DFT results

Hf4 S3 Si4 Te1 (space group I4mm) was studied in PET-OMat-S (machine-learned potential) (remark: doubtful: it relaxed to a cell whose proportions differ from the given one's by over 8%), where its cell volume V equals 467.8 Å³ and its number of atoms in the cell equals 24.
Cd3 Mg3 S4 Te2 (space group P3m1) was studied in DFT-r2SCAN, where its cell volume V (12 atoms) equals 328.5 Å³ and its volume per atom equals 27.38 Å³.
W2Zn (space group Cmme) was studied in OFR2, where its cell volume V (12 atoms) equals 181.8 Å³.
Ir1 N1 W2 (space group P-6m2) was studied in DFT-r2SCAN, where its cell volume V equals 50.20 Å³, its number of formula units Z equals 1 and its volume per atom equals 12.55 Å³.
Cr3 N5 Ta1 V1 (space group Cm) was studied in MACE-MPA-0 (machine-learned potential), where its cell volume V (20 atoms) equals 178.5 Å³.
As2 F2 Sb1 V1 (space group P-6m2) was studied in PBE+D3(BJ), where its cell volume V (Z = 1) equals 99.54 Å³ and its volume per atom equals 16.59 Å³.
La1 Ni2 Sc1 Si2 (space group P-3m1) was studied in r2SCAN+rVV10, where its cell volume V (6 atoms) equals 104.3 Å³.
Mn4 S3 Se1 (space group P-43m) was studied in DFT-r2SCAN, where its cell volume V equals 176.9 Å³ and its number of formula units Z equals 1.